First-principles data

PKU-5 (Al4B6O15) | evGW0 from r²SCAN | Eg^dir (evGW₀): 9.93 eV
CdMg2O3 (P-3m1) | evGW0 from r²SCAN | Eg^dir (evGW₀): 4.72 eV